Calculated properties

1. L12 Au3Ni (No. 221): PBE volume of the conventional unit cell (Z = 1) 64.78 Å³